Simulation summary

r2SCAN predicts that the point defect Si_{Al} (site 1 of 3) in AgAl5 (space group P-3m1) (1 out of 20) has a density of electronic states g(E) within roughly 0.4 eV on either side of the Fermi level of 0.359 states/eV per atom.
PBEsol gives Pt2PTe3 (space group P-3m1) a density of electronic states g(E) within roughly 0.4 eV on either side of the Fermi level of 0.323 states/eV per atom.
PBEsol predicts that the point defect W_{Ta} in triple perovskite Ba3CoTa2O9 (1 out of 4) has a density of electronic states g(E) within roughly 0.4 eV on either side of the Fermi level of 0.200 states/eV per atom, a spin polarization near EF of -94.42 %, a total spin moment per cell of 5 μ_B and a largest local magnetic moment (spin contribution) of 2.424 μ_B.
LDA gives Ti6CSb2 (space group P-62m) a density of electronic states g(E) within roughly 0.4 eV on either side of the Fermi level of 0.916 states/eV per atom.
HSE06 gives Nb4Cr4CN3 (space group Amm2) a density of electronic states g(E) within roughly 0.4 eV on either side of the Fermi level of 0.282 states/eV per atom.
r2SCAN gives Sc3HfAl8 (space group R3m) a density of electronic states g(E) within roughly 0.4 eV on either side of the Fermi level of 0.456 states/eV per atom.
PBEsol gives the neutral point defect V_{Y} (next to 7 Ag and 1 Ga) in Y4Ag3Ga (space group R-3m) (supercell of 32 atoms) a density of electronic states g(E) within roughly 0.4 eV on either side of the Fermi level of 0.799 states/eV per atom.
LDA predicts that a neutral Ni vacancy (5-fold site) in YNi3Si3 (space group I4/mmm) (28-atom cell) has a density of electronic states g(E) within roughly 0.4 eV on either side of the Fermi level of 0.429 states/eV per atom.
r2SCAN gives Y2Ir4CuP3 (space group P-4m2) a density of electronic states g(E) within roughly 0.4 eV on either side of the Fermi level of 0.312 states/eV per atom.